We ran r2SCAN with HSE06 band edges on the YSe/O-terminated diamond(100) interface (remark: this method failed its lab check) and found that its barrier height Φ_Bn is 3.94 eV and its barrier height Φ_Bp is 1.35 eV.